First-principles data

According to PBE0, a Ti_Hf-Si_Hf pair in monoclinic hafnium oxide [P21/c] has a trap level Et − Ev (+/0) of 1.19 eV, a trap level Et − Ev (0/−) of 4.06 eV and a trap level Et − Ev (−/2−) of 5.27 eV.
At the r2SCAN with spin–orbit coupling level, holes in BiScB2O6 [R-3] shows a Seebeck coefficient at 300 K and a carrier concentration of 1e+18 cm⁻³ of 733 μV K⁻¹, a Seebeck coefficient at 300 K and a carrier concentration of 1e+19 cm⁻³ of 534 μV K⁻¹, a Seebeck coefficient at 300 K and a carrier concentration of 1e+20 cm⁻³ of 338 μV K⁻¹ and a Seebeck coefficient at 300 K and a carrier concentration of 1e+21 cm⁻³ of 150 μV K⁻¹.
At the r2SCAN shifted to the HSE06 gap level, Np2CeNa3S6 [C2/m] shows a n(0) of 2.33, an ε_inf of 5.44, an index of refraction at 589 nm of 2.64, a birefringence Δn at long wavelengths of 0.323, a birefringence at 589 nm of 0.634 and an E_onset (direct absorption, α = 1/μm) of 2.10 eV.
According to HSE06 with spin–orbit coupling, the InGaAs (25% In)/In0.0625Al0.8125Ga0.125As interface (substrate: InP(001)) has a conduction band step from In0.25Ga0.75As to In0.0625Al0.8125Ga0.125As of 0.649 eV, a valence band step from In0.0625Al0.8125Ga0.125As to In0.25Ga0.75As of 0.391 eV, a calculated band gap of In0.25Ga0.75As of 0.609 eV and a calculated band gap of In0.0625Al0.8125Ga0.125As of 1.65 eV.
According to r2SCAN meta-GGA, RuLi6KO6 [R-3m] has a hole eff. mass (ab plane) of 8.7 m0 and an effective mass of holes in the c direction of 20 m0.
According to DFT-LDA, FeBi2F8 [C2/m] (+1.5% biaxial strain in the (001) plane) has a calculated VBM–CBM gap of 0.00 eV.
According to r2SCAN+rVV10, C12H12CoN10O10S2 [P-1] has a me* of 13.00 m0.
At the r2SCAN meta-GGA level, Ga2CsP5O16 [Pc] shows a b-axis electron effective mass of 0.48 m0, an electron effective mass at 6° from the a axis of 0.53 m0 and a me* at 6° from the ab-plane normal of 0.57 m0.